{"compound": "monoclinic ordered MgSi0.5Ge0.5O3", "space_group": "C2/m", "method": "r²SCAN", "heat of formation [eV per atom]": -2.56}
{"compound": "orthorhombic Cs2MgBrCl3", "space_group": "Immm", "method": "HSE06", "heat of formation [eV per atom]": -2.03}
{"compound": "orthorhombic Ag2In4BiSbTe4", "space_group": "C222", "method": "LDA", "heat of formation [eV per atom]": -0.08}
{"compound": "cubic CdRhNiPb", "space_group": "F-43m", "method": "LDA", "heat of formation [eV per atom]": 0.05}